Simulation summary

r2SCAN+U+rVV10 run on orthorhombic Cr(NH3)F3 (Aem2, orthorhombic) finished: in-plane conduction-band effective mass = 0.86 m₀, electron density-of-states effective mass = 3.6 m₀, effective density of states in the conduction band at 300 K = 1.7e+20 cm⁻³, CB1–CB2 separation within the CBM spin channel = 0.71 eV, hole effective mass mh* = 9.4 m₀, in-plane hole mass = 14 m₀
r2SCAN+rVV10 run on orthorhombic AlCrSe3 (Cmc2_1, orthorhombic) finished: in-plane conduction-band effective mass = 0.84 m₀, electron density-of-states effective mass = 0.90 m₀, effective density of states in the conduction band at 300 K = 2.1e+19 cm⁻³, CB1–CB2 separation within the CBM spin channel = 0.17 eV, energy of the opposite-spin conduction band minimum above the CBM = 1.09 eV, hole effective mass mh* = 1.4 m₀
r2SCAN+rVV10 run on monoclinic TlGeF3 (P2_1/m, monoclinic) finished: in-plane conduction-band effective mass = 0.86 m₀, electron density-of-states effective mass = 1.3 m₀, effective density of states in the conduction band at 300 K = 3.8e+19 cm⁻³, ΔE to next CB = 0.46 eV, hole effective mass mh* = 1.3 m₀, in-plane hole mass = 1.0 m₀
r2SCAN+rVV10 run on triclinic LiSc(IO3)4 (P-1, triclinic) finished: in-plane conduction-band effective mass = 1.4 m₀, electron density-of-states effective mass = 1.2 m₀, effective density of states in the conduction band at 300 K = 3.2e+19 cm⁻³, ΔE to next CB = 0.49 eV, hole effective mass mh* = 3.1 m₀, in-plane hole mass = 3.3 m₀